When B2NP [P3m1] is calculated with DFT-LDA, the elastic stiffness coefficient c44 is 173.6 GPa, the Poisson's ratio (Voigt–Reuss–Hill average) is 0.168, the Vickers hardness (empirical model) is 29.80 GPa, the polycrystalline longitudinal elastic wave velocity vl is 12.34 km s⁻¹, the transverse acoustic velocity vT in polycrystalline form is 7.793 km s⁻¹ and the Debye temperature (elastic) is 1250 K.
When MoSiC2 [P63mc] is calculated with PET-OMat-S (machine-learned potential), the elastic stiffness coefficient c44 is 58.24 GPa, the Poisson's ratio (Voigt–Reuss–Hill average) is 0.333, the polycrystalline longitudinal elastic wave velocity vl is 7.510 km s⁻¹, the transverse acoustic velocity vT in polycrystalline form is 3.755 km s⁻¹ and the Debye temperature (elastic) is 553.7 K.
When ZnTe [F-43m] is calculated with DFT (PBEsol), the elastic stiffness coefficient c44 is 32.34 GPa, the Poisson's ratio (Voigt–Reuss–Hill average) is 0.294, the polycrystalline longitudinal elastic wave velocity vl is 3.803 km s⁻¹, the transverse acoustic velocity vT in polycrystalline form is 2.054 km s⁻¹ and the Debye temperature (elastic) is 224.9 K. Experiment gives it a C44 of 31.2 GPa (cubic), a Poisson's ratio of 0.3, a longitudinal speed of sound of 3.8 km/s (298 K) and a Debye temperature of 223 K (zincblende, from elastic constants, low-temperature limit).
When ScGaAlN3 [I4mm] is calculated with PET-MAD-S 1.6 (machine-learned potential), the elastic stiffness coefficient c44 is 195.1 GPa, the Poisson's ratio (Voigt–Reuss–Hill average) is 0.210, the polycrystalline longitudinal elastic wave velocity vl is 9.164 km s⁻¹, the transverse acoustic velocity vT in polycrystalline form is 5.550 km s⁻¹ and the Debye temperature (elastic) is 855.5 K.
We ran PET-OMAD-S (machine-learned potential) on TaN [I41md] and found that its elastic stiffness coefficient c44 is 180.3 GPa, its Poisson's ratio (Voigt–Reuss–Hill average) is 0.242, its polycrystalline longitudinal elastic wave velocity vl is 6.117 km s⁻¹, its transverse acoustic velocity vT in polycrystalline form is 3.570 km s⁻¹ and its Debye temperature (elastic) is 535.6 K.
When Sr2PI [R-3m] is calculated with PET-OMAD-S (machine-learned potential), the elastic stiffness coefficient c44 is 17.38 GPa, the Poisson's ratio (Voigt–Reuss–Hill average) is 0.243, the polycrystalline longitudinal elastic wave velocity vl is 3.582 km s⁻¹, the transverse acoustic velocity vT in polycrystalline form is 2.087 km s⁻¹ and the Debye temperature (elastic) is 214.3 K.
When MoVC2 [R-3m] is calculated with PET-OMAD-S (machine-learned potential), the elastic stiffness coefficient c44 is 181.6 GPa, the Poisson's ratio (Voigt–Reuss–Hill average) is 0.288, the polycrystalline longitudinal elastic wave velocity vl is 8.238 km s⁻¹, the transverse acoustic velocity vT in polycrystalline form is 4.493 km s⁻¹ and the Debye temperature (elastic) is 705.3 K.
We ran SevenNet-0 (machine-learned potential) on TiIrAl2 [I-4m2] and found that its elastic stiffness coefficient c44 is 21.45 GPa, its Poisson's ratio (Voigt–Reuss–Hill average) is 0.458, its polycrystalline longitudinal elastic wave velocity vl is 4.834 km s⁻¹, its transverse acoustic velocity vT in polycrystalline form is 1.342 km s⁻¹ and its Debye temperature (elastic) is 185.1 K.
We ran MACE-MPA-0 (machine-learned potential) on NiCuAl [I4mm] and found that its elastic stiffness coefficient c44 is 101.8 GPa and its Poisson's ratio (Voigt–Reuss–Hill average) is 0.381.
We ran SevenNet-0 (machine-learned potential) on MgGeN2 [R-3m] and found that its elastic stiffness coefficient c44 is 75.61 GPa, its Poisson's ratio (Voigt–Reuss–Hill average) is 0.285, its polycrystalline longitudinal elastic wave velocity vl is 7.711 km s⁻¹, its transverse acoustic velocity vT in polycrystalline form is 4.231 km s⁻¹ and its Debye temperature (elastic) is 654.7 K.
We ran PET-OMAD-S (machine-learned potential) on tetragonal AgGaS2 and found that its elastic stiffness coefficient c44 is 23.86 GPa, its Poisson's ratio (Voigt–Reuss–Hill average) is 0.365, its polycrystalline longitudinal elastic wave velocity vl is 4.469 km s⁻¹, its transverse acoustic velocity vT in polycrystalline form is 2.062 km s⁻¹ and its Debye temperature (elastic) is 250.9 K. As measured, AgGaS2 (I-42d) has a C44 of 24.1 GPa (chalcopyrite, Brillouin scattering), a Poisson's ratio of 0.37 and a Debye temperature of 255 K (T → 0 K).
When RbO2 [I4/mmm] (lattice fixed to that of BaO2) is calculated with DFT-LDA, the elastic stiffness coefficient c44 is -8.12 GPa.